Calculated properties

LuRu6P4 in P-6m2 was studied in r2SCAN, where its spin polarization P of the electric current (P < 0 for minority spin) equals 0.00 %, its minimum plasma energy ħω_p over all directions equals 2.24 eV, its max. eigenvalue of the ωp tensor equals 4.36 eV, its ρλ figure of merit equals 19.8 10⁻¹⁶ Ω m², its ρλ figure of merit along the optimum axis equals 10.1 10⁻¹⁶ Ω m² and its resistivity times electron mean free path along the axis where the product is largest equals 38.5 10⁻¹⁶ Ω m².

Within r2SCAN, MnP-type PtGe in Pnma is found to have a spin polarization P of the electric current (P < 0 for minority spin) of 0.00 %, a minimum plasma energy ħω_p over all directions of 4.24 eV, a max. eigenvalue of the ωp tensor of 4.90 eV, a ρλ figure of merit of 18.6 10⁻¹⁶ Ω m², a ρλ figure of merit along the optimum axis of 16.5 10⁻¹⁶ Ω m² and a resistivity times electron mean free path along the axis where the product is largest of 20.9 10⁻¹⁶ Ω m².

In2Ga3 in R-3m was studied in r2SCAN, where its spin polarization P of the electric current (P < 0 for minority spin) equals 0.00 %, its minimum plasma energy ħω_p over all directions equals 7.53 eV, its max. eigenvalue of the ωp tensor equals 8.63 eV, its ρλ figure of merit equals 8.9 10⁻¹⁶ Ω m², its ρλ figure of merit along the optimum axis equals 8.3 10⁻¹⁶ Ω m² and its resistivity times electron mean free path along the axis where the product is largest equals 10.3 10⁻¹⁶ Ω m².

Within r2SCAN, rhombohedral cobalt nickel silicide CoNiSi4 in R-3m is found to have a spin polarization P of the electric current (P < 0 for minority spin) of 0.00 %, a minimum plasma energy ħω_p over all directions of 5.53 eV, a max. eigenvalue of the ωp tensor of 5.82 eV, a ρλ figure of merit of 14.8 10⁻¹⁶ Ω m², a ρλ figure of merit along the optimum axis of 14.2 10⁻¹⁶ Ω m² and a resistivity times electron mean free path along the axis where the product is largest of 15.9 10⁻¹⁶ Ω m².